orthorhombic Ni7RuSi12 (C222, #21) | DFT (r2SCAN) | mean separation ⟨d⟩ between nickel and its 6 closest neighbors 2.388 Å